Computed values

CuAu-ordered GaAlAs2 [P-4m2], holes | PBEsol on HSE06 bands + spin-orbit coupling | drift mobility along the a axis at 300 K 260 cm²/(V s) | drift mobility μc along c at T = 300 K 250 cm²/(V s)
InSiTe3 [P-31m], holes | PBEsol on HSE06 bands + spin-orbit coupling | drift mobility along the a axis at 300 K 290 cm²/(V s) | drift mobility μc along c at T = 300 K 120 cm²/(V s)